Calculated properties

Task: estimate the r²SCAN shifted to the HSE06 gap result for AlPaGeO6 in P-31c, no. 163.
Answer: n⊥c (λ = 589 nm) 2.01 and index of refraction along c at a wavelength of 589 nm 2.03

Q: What does r²SCAN shifted to the HSE06 gap give for Cs2BO2(OH) in Pnma, no. 62?
A: The index of refraction for a-polarized light (589 nm) is 1.64, the index of refraction for b-polarized light (589 nm) is 1.61 and the index of refraction along c at a wavelength of 589 nm is 1.65.

Q: What does r²SCAN+U shifted to the HSE06 gap give for YCrO3 in C2/c?
A: The n (λ = 589 nm, E at 30° to c) is 2.13, the index of refraction for b-polarized light (589 nm) is 2.14 and the refractive index for 589 nm light polarised at an angle of 50° to the a-axis is 2.17.

Q: What does r²SCAN shifted to the HSE06 gap give for Pd2MoO6 in P42/mnm, no. 136?
A: The n⊥c (λ = 589 nm) is 1.46 and the index of refraction along c at a wavelength of 589 nm is 1.80.

Task: estimate the r²SCAN shifted to the HSE06 gap result for BiAuOSe in P21, no. 4.
Answer: n (λ = 589 nm, E at 24° to c) 3.33, refractive index for 589 nm light polarised at an angle of 19° to the a-axis 3.59 and index of refraction for b-polarized light (589 nm) 3.59

Q: What does r²SCAN shifted to the HSE06 gap give for BaBe2Ge2O7 in Pmn21, no. 31?
A: The index of refraction for a-polarized light (589 nm) is 1.75, the index of refraction for b-polarized light (589 nm) is 1.78 and the index of refraction along c at a wavelength of 589 nm is 1.76.

Task: estimate the r²SCAN shifted to the HSE06 gap + spin-orbit coupling result for Cs3LaAc2Te6 in C2/m.
Answer: index of refraction at 589 nm for light polarized perpendicular to the ab-plane 2.47, index of refraction for b-polarized light (589 nm) 2.64 and index of refraction for a-polarized light (589 nm) 2.64

Task: estimate the r²SCAN+rVV10 shifted to the HSE06 gap result for CsNa2LiCl4 in Cmcm.
Answer: index of refraction for a-polarized light (589 nm) 1.63, index of refraction for b-polarized light (589 nm) 1.63 and index of refraction along c at a wavelength of 589 nm 1.62